Crystal & Symmetry & Case & Functional & Computed bandgap energy [eV] \\
\hline
Ba2MnPuS5 & Cmc21 & - & HSE06 hybrid DFT & 1.26 \\
Al1 As1 O4 & C222$_1$, no. 20 & -3% biaxial strain in the (001) plane & HSE06 hybrid DFT & 6.24 \\